Compound	Space group	System	Method	Result
RbCd4P2Sb	R-3m	on the lattice of RbCd4P2As	r2SCAN	average nearest-neighbor distance 2.713 Å; average of the 6 shortest interatomic distances from the Sb site 2.880 Å
Mg1 N8 Na4 Np3	R-3m, rhombohedral	-	r2SCAN	effective valence band density of states (300 K) 7.2e+20 cm⁻³; spacing between the uppermost valence band and the next one of like spin 0.06 eV; absolute VBM↑–VBM↓ separation 0.10 eV